formula  symmetry  theory  remark  result
Cd2BeTe3  Cc, no. 9  DFT (LDA)  -  conventional cell volume (Z = 4) 688.0 Å³; volume per atom 28.67 Å³
MnNi2CuNa4F12  Cc, no. 9  DFT (r2SCAN)  -  conventional cell volume 953.6 Å³; number of formula units Z 4
CsMgBeI5  P1  PET-MAD-S 1.6 (machine-learned potential)  -  conventional cell volume 334.4 Å³; number of formula units Z 1
InPtPd  C2/m, no. 12  DFT (r2SCAN)  -  conventional cell volume 199.2 Å³; number of atoms in the cell 12; volume per atom 16.60 Å³
Ag4NaBr5  I4/mmm, no. 139  DFT (r2SCAN)  -  conventional cell volume (Z = 2) 490.4 Å³
AlPO4 (aluminum orthophosphate)  P2_1, no. 4  DFT (PBEsol)  -  conventional cell volume (12 atoms) 168.7 Å³
Ag4Sc3Y  P4/mmm, no. 123  DFT (PBEsol)  -  conventional cell volume 162.2 Å³; number of formula units Z 1
SnCoNa2I6  R3, no. 146  DFT (PBEsol)  -  conventional cell volume (hexagonal axes, 30 atoms) 1021 Å³
In2CuAuTe4  I-4, no. 82  HISS+SOC  -  conventional cell volume 501.7 Å³; number of formula units Z 2; volume per atom 31.36 Å³
Au6AsPO8  P23, no. 195  vdW-DF  -  conventional cell volume 252.4 Å³; number of atoms in the cell 16
TiV2Ru  F-43m  hybrid DFT (HSE06)  -  conventional cell volume (16 atoms) 217.9 Å³; volume per atom 13.62 Å³
Al3YN4  Pmc2_1, no. 26  DFT (r2SCAN)  -  conventional cell volume (Z = 10) 935.2 Å³; volume per atom 11.69 Å³
GaTa3  Pmmn, no. 59  hybrid DFT (HSE06)  -  conventional cell volume 138.1 Å³; number of atoms in the cell 8; volume per atom 17.26 Å³
LiCaYF6  P3  DFT (r2SCAN)  -  conventional cell volume (Z = 1) 102.5 Å³
Sn3V2Te10  C2/m, no. 12  DFT (r2SCAN)  doubtful  conventional cell volume (30 atoms) 925.9 Å³; volume per atom 30.86 Å³
SnPbCd2K4  Amm2, no. 38  DFT (PBEsol)  -  conventional cell volume 591.0 Å³; number of formula units Z 2
NbCs2O3F  Cm, no. 8  r2SCAN+rVV10  -  conventional cell volume 254.8 Å³; number of formula units Z 2
GaRh2Li  Fm-3m, no. 225  DFT (PBE)  -  conventional cell volume 210.6 Å³; number of atoms in the cell 16; volume per atom 13.16 Å³
BaCaTe4  I422  r2SCAN+rVV10  -  conventional cell volume (12 atoms) 421.7 Å³
Ru6V5Si  Cmmm, no. 65  MACE-MPA-0 (machine-learned potential)  -  conventional cell volume 320.1 Å³; number of formula units Z 2
MgBi2O6  P42/mnm  PBEsol+D3(BJ)  -  conventional cell volume 233.2 Å³; number of formula units Z 2; volume per atom 12.96 Å³
Mg4Sn2SiGeN8  P1  PET-OMat-S (machine-learned potential)  -  conventional cell volume 205.7 Å³; number of formula units Z 1
K2NaBi  F-43m  mBEEF  -  conventional cell volume 560.9 Å³; number of atoms in the cell 16; volume per atom 35.05 Å³
ThNi2Bi2Y2O4  I4/mmm, no. 139  r2SCAN+rVV10  -  conventional cell volume 386.1 Å³; number of formula units Z 2; volume per atom 17.55 Å³
Sr4Ag  Fmmm  r2SCAN+rVV10  -  conventional cell volume (Z = 4) 876.4 Å³; volume per atom 43.82 Å³
NiZnGeO4  P4_122, no. 91  r2SCAN+U  -  conventional cell volume 285.9 Å³; number of atoms in the cell 28; volume per atom 10.21 Å³
WSc2C2  C2/m, no. 12  DFT (r2SCAN)  -  conventional cell volume 276.6 Å³; number of formula units Z 4; volume per atom 13.83 Å³
sinoite (disilicon dinitride oxide)  -  DFT (PBE)  -  conventional cell volume (Z = 4) 243.5 Å³
Mn6Mo3CrV2  I4mm, no. 107  DFT (r2SCAN)  doubtful: the cells may be in different spin or electronic states, so their differences needn't come from the stated change  conventional cell volume 294.8 Å³; number of atoms in the cell 24
CuAuIn4  I422, no. 97  AM05  -  conventional cell volume (Z = 2) 248.5 Å³
IrCo2Mn  Pmmm, no. 47  DFT (r2SCAN)  -  conventional cell volume (76 atoms) 934.8 Å³
NaBaScB2O6  R-3, no. 148  DFT (r2SCAN)  -  conventional cell volume (hexagonal axes) 824.3 Å³; number of atoms in the cell 66